Calculated properties

At the PBEsol level, ScHfTaO6 [P-31c] (-0.75% biaxial strain in the (0001) plane) shows an E_strained − E_unstrained of 1.750 meV/atom and a direction-averaged in-plane stress σ_ip (positive for tension) of -2.973 GPa.
According to MACE-MPA-0 (machine-learned potential), Z-phase TaCrN [P4/nmm] (+1.5% biaxial strain in the (001) plane) has an E_strained − E_unstrained of 7.856 meV/atom and a direction-averaged in-plane stress σ_ip (positive for tension) of 7.302 GPa.
At the r²SCAN level, tetragonal Ga2Se2Te [I4_1md] (uniaxial strain ε = -0.5% along [001]) shows an E_strained − E_unstrained of 0.094 meV/atom and a tension-positive uniaxial stress of -0.210 GPa.
According to r2SCAN+D3(BJ), hexagonal mercuric oxide (uniaxial strain ε = +2.4% along [0001]) has an E_strained − E_unstrained of 1.513 meV/atom and a tension-positive uniaxial stress of 1.289 GPa.
At the SevenNet-0 (machine-learned potential) level, monoclinic Sn5S2Te3 [Cm] (under biaxial strain of -2% in the (001) plane) (remark: doubtful: it relaxed to a cell whose proportions differ from the given one's by over 8%) shows an E_strained − E_unstrained of -1.105 meV/atom and a direction-averaged in-plane stress σ_ip (positive for tension) of -0.916 GPa.
According to PET-OMat-S (machine-learned potential), tetragonal V2Mn [I4/mmm] (-1.5% biaxial strain parallel to (110), zero out-of-plane strain) has an E_strained − E_unstrained of 8.661 meV/atom and a direction-averaged in-plane stress σ_ip (positive for tension) of -7.749 GPa.
At the LDA level, trigonal Cd3ZnS3Te [P3m1] (under biaxial strain of -3% in the (0001) plane) shows an E_strained − E_unstrained of 13.89 meV/atom and a direction-averaged in-plane stress σ_ip (positive for tension) of -3.061 GPa.
At the r²SCAN level, half-Heusler ScPdSb [F-43m] (+1.5% biaxial strain parallel to (001), zero out-of-plane strain) shows an E_strained − E_unstrained of 6.866 meV/atom and a direction-averaged in-plane stress σ_ip (positive for tension) of 3.383 GPa.
At the PET-MAD-S 1.6 (machine-learned potential) level, orthorhombic MgZn3O4 [Pmc2_1] (under +4.5% shear between [010] and [001]) shows an E_strained − E_unstrained of 2.963 meV/atom and a τ of 1.814 GPa.
According to MACE-MPA-0 (machine-learned potential), tetragonal Al4NP2Sb [P-4m2] (under biaxial strain of -1.6% in the (110) plane) has an E_strained − E_unstrained of 3.969 meV/atom and a direction-averaged in-plane stress σ_ip (positive for tension) of -2.090 GPa.
At the r²SCAN level, CdBe3S3Se [Pmm2] (+3% uniaxial strain along [100]) shows an E_strained − E_unstrained of 5.674 meV/atom and a tension-positive uniaxial stress of 3.393 GPa.
According to CHGNet 0.3.0 (machine-learned potential), MnIrCoSn [F-43m] (+2% uniaxial strain along [110], other dimensions held) has an E_strained − E_unstrained of 3.143 meV/atom and a tension-positive uniaxial stress of 3.149 GPa.